compound, space group, method, result
ScTa4B6, "Cmmm, No. 65", r²SCAN, mean Bader basin volume (Sc) 8.7 Å³; mean Bader basin volume (Ta) 13.1 Å³; mean Bader basin volume (B) 9.7 Å³
ordered Ga0.6Al0.4N, "Imm2, No. 44", r²SCAN, volume 11.0 Å³/atom